First-principles data

| formula | symmetry | system | method | remark | result |
|---|---|---|---|---|---|
| NbTa₃Se₈ | R-3m, No. 166 | - | LDA | - | volume 21.1 Å³/atom |
| I4/mmm In(001) on Pm-3m NdZn(100), fit 2 | - | - | r2SCAN+rVV10 | - | work of separation 2.05 J/m²; shortest distance across 3.27 Å; contact potential 0.854 eV |
| CuLuO₂ | P6₃/mmc, No. 194 | - | r2SCAN with spin–orbit coupling | - | valence spin splitting 0.00 meV; valence spin splitting coefficient α 0.00 eV Å; conduction spin splitting 0.00 meV; conduction spin splitting coefficient α 0.00 eV Å |
| LiInMo3O8 | P3m1 | - | r2SCAN+U shifted to the HSE06 gap | - | calculated onset above band gap 0.00 eV; onset of direct absorption at 10 per μm 2.94 eV; direct absorption at 589 nm 0.00 per μm; efficiency of an ideal solar cell 0.5 μm thick by direct absorption 9.0 % |
| Cu₃Ti | Pmmn, No. 59 | - | rev-vdW-DF2 | - | calculated band gap 0.00 eV |
| Al₆La | P4/nbm, No. 125 | - | r²SCAN | - | unscreened plasma energy of free electrons 4.10 eV; least unscreened plasma energy over polarisations 2.33 eV; lowest plasmon 13.93 eV; plasmonic quality −ε1/ε2 at 633 nm 0.05; sunlight absorbed by an opaque piece 32 %; daylight through a 10 nm film 11 % |
| Y3O3S | R-3 | at 600 K | r²SCAN | - | lattice thermal conductivity within one 100 nm grain (a) 4.8 W/(m K); lattice thermal conductivity within one 100 nm grain (b) 4.8 W/(m K); lattice thermal conductivity within one 100 nm grain (c) 2.6 W/(m K) |
| Zn2SSe | I-42d | +1% biaxial strain in the (110) plane, other dimensions held | r2SCAN+D4 | - | energy relative to the unstrained cell 2.229 meV/atom; mean in-plane stress, positive in tension 1.670 GPa |
| Zn₃HgSe₄ | Pmn2₁, No. 31 | - | HSE | - | magnetic moment 0.00 μB/atom |
| AgBiSTe | R3m | - | HSE | - | calculated smallest direct gap 1.723 eV |
| (100)-oriented LiNa₄I₅ surface | Immm, No. 71 | d_slab = 4.4 Å | HSE | - | calculated smallest direct gap 4.530 eV |
| Rb5BrI4 | I4/mmm | - | mBEEF | - | hole mass (harmonic mean over directions) 1.628 m_e |
| MgSrP₃O₂N₅ | P2₁/c, No. 14 | - | HSE | - | calculated least direct gap 5.62 eV; calculated band gap with spin-orbit coupling 5.62 eV |
| Pd8Au3 | C2/m | - | r²SCAN | - | bulk modulus 175 GPa |
| stannite-type SnHgCu₂S₄ | - | dilute Ga dopant | r²SCAN | it replaces Sn | heat of solution at saturation 0.22 eV; change of volume -11.4 Å³ per solute atom |
| C₆H₆NNaO₃S | P2₁/c, No. 14 | F(O), crystallographic site 4e, x/a = 0.09, y/b = 0.24, z/c = 0.46 | r2SCAN+rVV10 with HSE06 band edges | - | unpaired electrons (charge +1) 0.00; unpaired electrons (charge 0) 1; unpaired electrons (charge -1) 0.00 |
| film of FeCo (110) (Pm-3m) on Hf₃Te₂ (001) (I4/mmm) | - | - | r2SCAN+rVV10 | - | work of separation 1.19 J/m²; shortest distance across 2.51 Å; contact potential 0.915 eV |
| Ru₄NbTa₅ | C2/m, No. 12 | - | r²SCAN | - | electrons per atom (filled shells, Ta 5d) 3.9; band centre from the Fermi level (filled shells, Ta 5d) -3.21 eV; electrons per atom (filled shells, Nb 4d) 4.1; band centre from the Fermi level (filled shells, Nb 4d) -3.18 eV; electrons per atom (filled shells, Ru 4d) 7.3; band centre from the Fermi level (filled shells, Ru 4d) -3.64 eV |
| Mo₅Mn₄Ta | P4/mmm, No. 123 | - | PET-OMat-S (machine-learned potential) | - | formation energy 0.09 eV/atom |
| KCsSiH₆ | F-43m, No. 216 | - | HISS+SOC | - | calculated band gap 3.67 eV |
| TaLi₅O₅ | C2/m, No. 12 | - | r2SCAN+D3(BJ)-ATM | - | volume 9.6 Å³/atom |
| PuULi₂F₈ | I-4, No. 82 | - | r2SCAN+U | - | energy above hull 48 meV/atom; density 6.66 g/cm³ |
| melt-quenched amorphous zinc germanium tungsten oxide (Zn₀.₅₄Ge₀.₃W₀.₁₆O₁.₆₂) | - | - | r2SCAN+rVV10 | a learned potential made the glass | harmonic heat capacity (100 K) 0.204 J/(g K); harmonic heat capacity (150 K) 0.288 J/(g K); harmonic heat capacity (200 K) 0.351 J/(g K); harmonic heat capacity (250 K) 0.399 J/(g K); harmonic heat capacity (300 K) 0.435 J/(g K); harmonic heat capacity (400 K) 0.484 J/(g K) |
| (010)-oriented RhNdSi₂ surface | Cmcm, No. 63 | Si termination above Nd | r²SCAN | - | surface energy 1.66 J/m2 |